Computed values

With r²SCAN shifted to the HSE06 gap+SOC, we obtain for tetragonal Cs3Pb2I2Br5 [#139] a calculated onset above band gap of 0.00 eV, an onset of direct absorption at 10 per μm of 2.85 eV, a direct absorption at 589 nm of 2.4 per μm and an efficiency of an ideal solar cell 0.5 μm thick by direct absorption of 29.3 %.

Calculations on monoclinic ZnNiPuO6 [#15] with r²SCAN+U shifted to the HSE06 gap yield a calculated onset above band gap of 0.04 eV, an onset of direct absorption at 10 per μm of 2.50 eV, a direct absorption at 589 nm of 0.00 per μm and an efficiency of an ideal solar cell 0.5 μm thick by direct absorption of 17.5 %.

Calculations on tetragonal Tl2VF4 [#139] with r²SCAN+U shifted to the HSE06 gap yield a calculated onset above band gap of 0.49 eV, an onset of direct absorption at 10 per μm of 5.06 eV, a direct absorption at 589 nm of 1.0 per μm and an efficiency of an ideal solar cell 0.5 μm thick by direct absorption of 19.0 %.

Calculations on orthorhombic Ag2MnSnS4 [#31] with r²SCAN shifted to the HSE06 gap yield a calculated onset above band gap of 0.07 eV, an onset of direct absorption at 10 per μm of 3.14 eV, a direct absorption at 589 nm of 5.3 per μm and an efficiency of an ideal solar cell 0.5 μm thick by direct absorption of 26.6 %.

Calculations on orthorhombic K2EuTa5O15 [#55] with r²SCAN shifted to the HSE06 gap yield a calculated onset above band gap of 0.18 eV, an onset of direct absorption at 10 per μm of 5.91 eV, a direct absorption at 589 nm of 0.00 per μm and an efficiency of an ideal solar cell 0.5 μm thick by direct absorption of 11.6 %.

With r²SCAN shifted to the HSE06 gap, we obtain for monoclinic MgNbF6 [#12] a calculated onset above band gap of 0.06 eV, an onset of direct absorption at 10 per μm of 8.02 eV, a direct absorption at 589 nm of 0.00 per μm and an efficiency of an ideal solar cell 0.5 μm thick by direct absorption of 3.3 %.

Calculations on tetragonal Ca4BiAsO [#107] with r²SCAN shifted to the HSE06 gap yield a calculated onset above band gap of 0.20 eV, an onset of direct absorption at 10 per μm of 2.58 eV, a direct absorption at 589 nm of 4.8 per μm and an efficiency of an ideal solar cell 0.5 μm thick by direct absorption of 20.9 %.

Calculations on MgHgSe2 [Pmn21] with r²SCAN+rVV10 shifted to the HSE06 gap yield a calculated onset above band gap of 0.07 eV, an onset of direct absorption at 10 per μm of 2.54 eV, a direct absorption at 589 nm of 6.7 per μm and an efficiency of an ideal solar cell 0.5 μm thick by direct absorption of 30.1 %.

With r²SCAN+rVV10 shifted to the HSE06 gap, we obtain for monoclinic Cs2Zn2CrTe4 [#12] a calculated onset above band gap of 0.55 eV, an onset of direct absorption at 10 per μm of 3.06 eV, a direct absorption at 589 nm of 0.00 per μm and an efficiency of an ideal solar cell 0.5 μm thick by direct absorption of 8.1 %.

With r²SCAN shifted to the HSE06 gap, we obtain for Ra2CuO3 [Immm] a calculated onset above band gap of 0.42 eV, an onset of direct absorption at 10 per μm of 2.92 eV, a direct absorption at 589 nm of 0.00 per μm and an efficiency of an ideal solar cell 0.5 μm thick by direct absorption of 4.7 %.

Calculations on orthorhombic PbIn2S4 [#62] with r²SCAN shifted to the HSE06 gap yield a calculated onset above band gap of 0.38 eV, an onset of direct absorption at 10 per μm of 2.73 eV, a direct absorption at 589 nm of 0.00 per μm and an efficiency of an ideal solar cell 0.5 μm thick by direct absorption of 10.3 %.

With r²SCAN+rVV10 shifted to the HSE06 gap, we obtain for rhombohedral RbK2Cu3Sb2 [#166] a calculated onset above band gap of 0.02 eV, an onset of direct absorption at 10 per μm of 2.21 eV, a direct absorption at 589 nm of 5.2 per μm and an efficiency of an ideal solar cell 0.5 μm thick by direct absorption of 25.9 %.

With r²SCAN+rVV10 shifted to the HSE06 gap, we obtain for orthorhombic LuPoBr [#59] a calculated onset above band gap of 1.13 eV, an onset of direct absorption at 10 per μm of 2.72 eV, a direct absorption at 589 nm of 0.041 per μm and an efficiency of an ideal solar cell 0.5 μm thick by direct absorption of 6.4 %.

Calculations on orthorhombic ordered GeTe0.5Se0.5 [#26] with r²SCAN+rVV10 shifted to the HSE06 gap yield a calculated onset above band gap of 0.18 eV, an onset of direct absorption at 10 per μm of 1.02 eV, a direct absorption at 589 nm of 93 per μm and an efficiency of an ideal solar cell 0.5 μm thick by direct absorption of 12.2 %.

Calculations on tetragonal Ba2Zr6PCl17 [#87] with r²SCAN+rVV10 shifted to the HSE06 gap yield a calculated onset above band gap of 0.04 eV, an onset of direct absorption at 10 per μm of 0.88 eV, a direct absorption at 589 nm of 0.00 per μm and an efficiency of an ideal solar cell 0.5 μm thick by direct absorption of 16.5 %.

Calculations on monoclinic KMo3O6(PO4)2 [#11] with r²SCAN+U shifted to the HSE06 gap yield a calculated onset above band gap of 0.33 eV, an onset of direct absorption at 10 per μm of 2.48 eV, a direct absorption at 589 nm of 0.00 per μm and an efficiency of an ideal solar cell 0.5 μm thick by direct absorption of 4.9 %.

With r²SCAN+rVV10 shifted to the HSE06 gap, we obtain for tetragonal Fr2RbNbTe4 [#121] a calculated onset above band gap of 0.02 eV, an onset of direct absorption at 10 per μm of 2.32 eV, a direct absorption at 589 nm of 5.9 per μm and an efficiency of an ideal solar cell 0.5 μm thick by direct absorption of 24.6 %.

Calculations on triclinic C16H10O2S [#2] with r²SCAN+rVV10 shifted to the HSE06 gap yield a calculated onset above band gap of 0.09 eV, an onset of direct absorption at 10 per μm of 2.52 eV, a direct absorption at 589 nm of 0.00 per μm and an efficiency of an ideal solar cell 0.5 μm thick by direct absorption of 11.2 %.

With r²SCAN shifted to the HSE06 gap, we obtain for orthorhombic BiCuO3 [#62] a calculated onset above band gap of 0.06 eV, an onset of direct absorption at 10 per μm of 1.70 eV, a direct absorption at 589 nm of 16 per μm and an efficiency of an ideal solar cell 0.5 μm thick by direct absorption of 28.5 %.

Calculations on orthorhombic KSrAs [#62] with r²SCAN+rVV10 shifted to the HSE06 gap yield a calculated onset above band gap of 0.20 eV, an onset of direct absorption at 10 per μm of 2.90 eV, a direct absorption at 589 nm of 0.45 per μm and an efficiency of an ideal solar cell 0.5 μm thick by direct absorption of 17.2 %.

Calculations on BaGdAuTe3 [Cmcm] with r²SCAN+rVV10 shifted to the HSE06 gap yield a calculated onset above band gap of 0.45 eV, an onset of direct absorption at 10 per μm of 2.48 eV, a direct absorption at 589 nm of 4.0 per μm and an efficiency of an ideal solar cell 0.5 μm thick by direct absorption of 20.0 %.

Calculations on Ca3SnTe4 [Cmmm] with r²SCAN+rVV10 shifted to the HSE06 gap yield a calculated onset above band gap of 0.18 eV, an onset of direct absorption at 10 per μm of 2.77 eV, a direct absorption at 589 nm of 0.00 per μm and an efficiency of an ideal solar cell 0.5 μm thick by direct absorption of 13.0 %.

Calculations on orthorhombic Y2ZrSe5 [#62] with r²SCAN shifted to the HSE06 gap yield a calculated onset above band gap of 0.40 eV, an onset of direct absorption at 10 per μm of 2.50 eV, a direct absorption at 589 nm of 1.3 per μm and an efficiency of an ideal solar cell 0.5 μm thick by direct absorption of 18.5 %.

With r²SCAN+rVV10 shifted to the HSE06 gap, we obtain for monoclinic KNaAgSb [#11] a calculated onset above band gap of 0.31 eV, an onset of direct absorption at 10 per μm of 1.87 eV, a direct absorption at 589 nm of 14 per μm and an efficiency of an ideal solar cell 0.5 μm thick by direct absorption of 22.4 %.

Calculations on PuSbI6 [C2] with r²SCAN+rVV10 shifted to the HSE06 gap yield a calculated onset above band gap of 0.20 eV, an onset of direct absorption at 10 per μm of 4.14 eV, a direct absorption at 589 nm of 0.00 per μm and an efficiency of an ideal solar cell 0.5 μm thick by direct absorption of 4.5 %.

With r²SCAN+rVV10 shifted to the HSE06 gap, we obtain for monoclinic Cr2Se9 [#15] a calculated onset above band gap of 0.06 eV, an onset of direct absorption at 10 per μm of 1.96 eV, a direct absorption at 589 nm of 15 per μm and an efficiency of an ideal solar cell 0.5 μm thick by direct absorption of 31.2 %.

With r²SCAN+rVV10 shifted to the HSE06 gap, we obtain for monoclinic C34H18O2 [#5] a calculated onset above band gap of 0.15 eV, an onset of direct absorption at 10 per μm of 2.68 eV, a direct absorption at 589 nm of 0.00 per μm and an efficiency of an ideal solar cell 0.5 μm thick by direct absorption of 7.1 %.

With r²SCAN+rVV10 shifted to the HSE06 gap, we obtain for tetragonal ZnBeTe2 [#115] a calculated onset above band gap of 0.54 eV, an onset of direct absorption at 10 per μm of 3.76 eV, a direct absorption at 589 nm of 0.00 per μm and an efficiency of an ideal solar cell 0.5 μm thick by direct absorption of 3.8 %.

With r²SCAN shifted to the HSE06 gap, we obtain for tetragonal Hg2GeS4 [#82] a calculated onset above band gap of 0.03 eV, an onset of direct absorption at 10 per μm of 3.03 eV, a direct absorption at 589 nm of 2.3 per μm and an efficiency of an ideal solar cell 0.5 μm thick by direct absorption of 21.4 %.

Calculations on In10SnS14 [Pm] with r²SCAN shifted to the HSE06 gap yield a calculated onset above band gap of 0.21 eV, an onset of direct absorption at 10 per μm of 2.80 eV, a direct absorption at 589 nm of 2.6 per μm and an efficiency of an ideal solar cell 0.5 μm thick by direct absorption of 20.3 %.

Calculations on FeGa2O4 [I41/amd] with r²SCAN+U shifted to the HSE06 gap yield a calculated onset above band gap of 1.66 eV, an onset of direct absorption at 10 per μm of 5.55 eV, a direct absorption at 589 nm of 0.00 per μm and an efficiency of an ideal solar cell 0.5 μm thick by direct absorption of 0.6 %.

Calculations on monoclinic Ba3YMo2O9 [#8] with r²SCAN+U shifted to the HSE06 gap yield a calculated onset above band gap of 0.26 eV, an onset of direct absorption at 10 per μm of 1.79 eV, a direct absorption at 589 nm of 32 per μm and an efficiency of an ideal solar cell 0.5 μm thick by direct absorption of 22.6 %.